Computed values

We ran r2SCAN on MgNbRh$_{2}$ (#139) and found that its shear modulus of elasticity is 73.5 GPa, its elastic modulus is 196 GPa, its Poisson's ratio (μ) is 0.33, its calculated density is 8.77 g/cm^3, its modulus of hydrostatic compression is 192 GPa and its Ranganathan–Ostoja-Starzewski anisotropy index is 0.61.
We ran AM05 on TiIrCuAl (#216) and found that its minimum optical phonon frequency ω$_{min}$ at the Γ point (imaginary modes negative) is 113.7 1/cm.
When AgCr2S4 (Fd-3m) is calculated with r2SCAN, the shear modulus of elasticity is 23 GPa and the elastic modulus is 63 GPa.
We ran r2SCAN+rVV10 on FrBi$_{5}$S$_{8}$ (#12) and found that its Bader volume averaged over Fr sites is 43.9 Å^3, its Bader volume averaged over Bi sites is 22.0 Å^3 and its Bader volume averaged over S sites is 31.2 Å^3.
When CrOF (#14) is calculated with r2SCAN+U, the incompressibility is 164 GPa.
We ran GW (G0W0 from r2SCAN) on HgCdTe2 (Cm) and found that its calculated direct gap E$_{g}$^dir is 0.68 eV, its quasiparticle weight at the valence band maximum is 0.72, its quasi-particle pole strength at the conduction band bottom is 0.74, its calculated fundamental gap including spin–orbit effects is 0.44 eV and its calculated smallest same-k valence-to-conduction gap with SOC is 0.44 eV.
We ran r2SCAN+U on YCu$_{3}$Ni$_{4}$O$_{12}$ (#204) and found that its asymmetry parameter of the electric field gradient at Ni is 0.00, its magnitude of C$_{Q}$(Ni) is 5.65 MHz, its highest-frequency Ni NQR line is 2.83 MHz, its V$_{zz}$(O) is -13.5 ×10²¹ V/m², its asymmetry parameter of the electric field gradient at O is 0.11 and its magnitude of C$_{Q}$(O) is 8.38 MHz.
When ordered Ga$_{0.5}$Al$_{0.5}$As (#156) is calculated with r2SCAN+SOC, the volume is 23 Å^3/atom.